First-principles data

Calculations on magnesium zinc telluride (MgZn2Te3) (Imm2) with DFT (r2SCAN) yield a lowest optical phonon at the zone centre (negative if imaginary) of 54.46 cm⁻¹, a mean lattice thermal conductivity at 300 K of 13.69 W/(m K) and a mean lattice thermal conductivity at 300 K with a single isotope of each element of 14.15 W/(m K).
Calculations on CdAs2O6 (10-12)/BaHCl (001) with r2SCAN+rVV10 yield a work of separation of 0.58 J/m², a shortest distance across of 2.45 Å and an interface dipole of 0.50 eV.
Calculations on a (211) slab of lanthanum telluride (La3Te4) (I-43d) (a half-occupied layer of Te termination above Te and La) with r2SCAN+rVV10 yield a mean surface energy of 0.69 J/m² and a mean tensile surface stress averaged over directions of 0.8 N/m.
Calculations on Cs4B6Sb11 (R3) with Boltzmann equation in r2SCAN yield a mean width of the phonons, as a share of their frequency, in r2SCAN at 300 K of 3.4 %.